Simulation summary

CdKLiS$_2$ (space group P2/c, #13) / DFT-PBEsol (remark: doubtful) / hole mass (harmonic mean over directions): 0.793 m_e